DFT results

compound; symmetry; system; theory; remark; result; experiment
tetragonal Ag₃CuS₂; I4₁/a; -; r²SCAN; -; highest infrared-active longitudinal optical mode frequency 380 cm^-1; -
Mg3TeO6; R-3; electrons; r2SCAN + SOC; -; "maximum S²σ/τ at 300 K 2.7 ×10¹⁰ W/(m K² s); maximum S²σ/τ at 600 K 7.4 ×10¹⁰ W/(m K² s); maximum S²σ/τ at 900 K 13 ×10¹⁰ W/(m K² s)"; -
rhombohedral Al₄CdSSb₄; R3m; -; r2SCAN+rVV10; -; energy separation between the two highest valence bands 0.00 eV; -
monoclinic Cl₃TlZn; C2/m; -; HSE06; -; E_form -1.24 eV/atom; -
hexagonal BiK₂Rb; P6̄m2; -; r2SCAN+rVV10; -; "number of 6p electrons per bismuth atom in filled states 4.7; band center ε_6p − E_VBM of occupied Bi states -0.37 eV"; -
bilayer CoNiSe4; -; -; r2SCAN+rVV10; -; "out-of-plane interlayer force constant per unit area 126.5 GPa/nm; shear stiffness 21.9 GPa/nm; spacing between the closest atomic planes of the two layers 2.598 Å"; -
NbN2F5; Imm2; -; r2SCAN+rVV10; -; "number of 4d electrons per niobium atom in filled states 2.2; band center ε_4d − E_VBM of occupied Nb states -3.02 eV; number of 2p electrons per nitrogen atom in filled states 3.0; band center ε_2p − E_VBM of occupied N states -1.75 eV; number of 2p electrons per fluorine atom in filled states 5.4; band center ε_2p − E_VBM of occupied F states -1.59 eV"; -
cubic Ir₂ZnZr; Fm3̄m; neutral Zn-on-Ir antisite, 32-atom supercell, elemental reference states; r²SCAN; -; defect formation energy 1.27 eV; -
monoclinic Co₃Fe; P2/m; -; r²SCAN; metallic, and in good metals electrons carry most of the heat; "B/G 1.85; v_l 6.34 km/s; transverse sound velocity 3.55 km/s; average acoustic velocity 3.96 km/s; θ_D 526 K; glass limit of κ_lat 1.5 W/(m·K)"; -
YAcO2Se; P4mm; -; r²SCAN; -; "root-mean-square displacement of yttrium along the c axis at 298 K 0.088 Å; rms thermal displacement of Y atoms normal to the c axis at 298 K 0.072 Å; root-mean-square displacement of actinium along the c axis at 298 K 0.092 Å; rms thermal displacement of Ac atoms normal to the c axis at 298 K 0.074 Å; root-mean-square displacement of oxygen along the c axis at 298 K 0.105 Å; rms thermal displacement of O atoms normal to the c axis at 298 K 0.082 Å"; -
(110)-oriented cubic AgLi₂Sn surface; F4̄3m; terminated by AgLi2Sn over AgLi2Sn; r²SCAN; -; isotropic part of the surface stress tensor (positive for tension) -0.1 N/m; -
triclinic barium metagermanate; P1̄; -; r2SCAN shifted to the HSE06 gap; -; "long-wavelength index of refraction 1.74; clamped-ion dielectric permittivity ε(∞) 3.01; n at 589 nm 1.76; optical birefringence (λ → ∞) 0.011; optical birefringence at 589 nm 0.011; reciprocal dispersive power 49"; BaGeO3 (hexagonal): refractive index = 1.726 (at 589 nm, greatest principal value)
(303̄1)-oriented delta-molybdenum mononitride surface; P6₃mc; -; PBEsol; -; E_surf 2.54 J m-2; -
KNa2AuO2; Pnnm; electrons; r2SCAN + SOC; -; "Seebeck coefficient S at T = 900 K and doping concentration 1e+18 cm⁻³ -767 μV/K; Seebeck coefficient S at T = 900 K and doping concentration 1e+19 cm⁻³ -569 μV/K; Seebeck coefficient S at T = 900 K and doping concentration 1e+20 cm⁻³ -371 μV/K; Seebeck coefficient S at T = 900 K and doping concentration 1e+21 cm⁻³ -179 μV/K"; -
tetragonal thallium gallium ditelluride; I4/mcm; -; r2SCAN+rVV10; -; "distance to the convex hull 0.0 meV atom⁻¹; E_coh per atom 3.04 eV/atom; volumetric mass density 7.18 g cm⁻³; ΔE_f with SOC -0.404 eV/atom"; -
tetragonal Ag₂LaMg₆; P4/mmm; -; r²SCAN; -; average volume per atom 23.4 Å3/atom; -